Calculated properties

MgRuIrSb in P4/nmm was studied in r2SCAN, where its magnetic moment per formula unit equals 0.00 μB.
Within r2SCAN+U, Cs2NbVBr6 in No. 164 is found to have a magnetic moment per formula unit of 0.00 μB.
Within r2SCAN, HfSi2 in No. 181 is found to have a total magnetization of 0.00 μB per formula unit.
MoNi15Zn4 in P4/mmm was studied in r2SCAN, where its total magnetization equals 0.00 μB per formula unit.
Within vdW-DF-cx, FeCu3 in No. 123 is found to have a net magnetic moment of 0.00 μB per formula unit.
Within r2SCAN, Sn7GeO16 in No. 71 is found to have a total magnetic moment per formula unit of 0.00 μB.
Ba3Ru2O9 in No. 166 was studied in r2SCAN+U, where its total spin moment equals 0.00 μB/formula unit.
Within TM, Gd3CuO6 in P-1 (remark: other calculations of this phase find no net moment) is found to have a total magnetic moment of 21.0 μB per formula unit.